Simulation summary

Formula; Space group; Functional; Result
BaCrF5; P212121; r2SCAN+U; "RMS atomic displacement (Ba, a axis, 298 K) 0.103 Å; rms displacement of Ba along the b axis at 298 K 0.097 Å; Ba c-axis RMS displacement at 298 K 0.091 Å; RMS atomic displacement (Cr, a axis, 298 K) 0.086 Å; rms displacement of Cr along the b axis at 298 K 0.084 Å; Cr c-axis RMS displacement at 298 K 0.078 Å"
Au₄Cu₅Ti; No. 12; EAM (force field); mean atomic volume 14.5 Å3/atom
CoMoNb₆; No. 139; r2SCAN; magnetization M 0.10 μB/atom
Fe₇Pb₇F₃₄; No. 2; r2SCAN+U; paramagnetic Curie temperature θ_p -123 K